Calculated properties

We ran LDA on Rb7LiO4 [P-43m] (remark: doubtful: it includes the strain energy of another functional's geometry) and found that its energy relative to the composition-weighted average of Li<sub>2</sub>O and Rb<sub>2</sub>O in their Fm-3m forms is 140.8 meV atom⁻¹.